First-principles data

Task: estimate the PET-MAD-S 1.6 (machine-learned potential) result for trigonal CaYZn2Ga2 (space group P-3m1, No. 164).
Answer: volume of the unit cell (Z = 1) 125.4 Å³

Task: estimate the HSE06 result for hexagonal YNi (space group P6_3/mmc, No. 194).
Answer: volume of the unit cell 82.94 Å³ and number of formula units Z 2

Q: What does r2SCAN give for monoclinic Ag2Cl2F (space group Cc, No. 9)?
A: The volume of the unit cell (20 atoms) is 403.2 Å³.

Q: What does r2SCAN give for cubic Cs2TlCrF6 (space group Fm-3m, No. 225)?
A: The volume of the unit cell (40 atoms) is 770.4 Å³.

Q: What does r2SCAN give for monoclinic Ba2Hf3O8 (space group C2/m, No. 12)?
A: The volume of the unit cell is 426.4 Å³ and the number of formula units Z is 2.

Task: estimate the PET-MAD-S 1.6 (machine-learned potential) result for monoclinic IrPt3Si4 (space group Pm, No. 6).
Answer: volume of the unit cell (Z = 1) 119.0 Å³ and volume per atom 14.87 Å³

Q: What does r2SCAN+rVV10 give for K2Ni4GeP3 (space group Pm)?
A: The volume of the unit cell is 190.5 Å³ and the number of atoms in the cell is 10.

Q: What does MACE-MPA-0+D3(BJ) (machine-learned potential) give for monoclinic AgGa2S3I (space group Cm, No. 8)?
A: The volume of the unit cell (14 atoms) is 341.0 Å³.

Task: estimate the r2SCAN result for Ca2PbF8 (space group C2/m).
Answer: volume of the unit cell (22 atoms) 315.7 Å³

Q: What does r2SCAN give for triclinic Li2IrTeSe5 (space group P1, No. 1)?
A: The volume of the unit cell (Z = 1) is 213.6 Å³.

Task: estimate the PBEsol result for Cd3SeTe2 (space group I-4m2).
Answer: volume of the unit cell (Z = 2) 385.8 Å³

Task: estimate the r2SCAN result for tetragonal Cu2ZnSnSe4 (space group I-42m, No. 121).
Answer: volume of the unit cell (Z = 2) 369.6 Å³